| crystal | symmetry | case | theory | remark | result |
|---|---|---|---|---|---|
| Cd$_{2}$PbSiSb$_{4}$ | I$\bar{4}$2m | - | PET-OMat-S (machine-learned potential) | - | G$_{H}$ 13.35 GPa; Young's modulus E in the Hill approximation 35.73 GPa; elastic modulus C$_{11}$ 49.67 GPa; elastic modulus C$_{12}$ 30.24 GPa; elastic modulus C$_{13}$ 31.17 GPa; elastic modulus C$_{33}$ 46.47 GPa |
| O$_{0.4545}$Hf$_{0.1818}$Si$_{0.1818}$N$_{0.1818}$ glass | - | carbon substitutional on nitrogen ($\mathrm{C_{N}}$), ⟨…⟩ over sites | HSE06 | this method failed its lab check in oxides; a learned potential made the glass | transition level (2+/0) above E$_{v}$ 1.49 eV; transition level (2+/0) below E$_{c}$ 2.89 eV; transition level (+/−) above E$_{v}$ 1.68 eV; transition level (+/−) below E$_{c}$ 2.71 eV; transition level (2+/−) above E$_{v}$ 1.59 eV; transition level (2+/−) below E$_{c}$ 2.80 eV |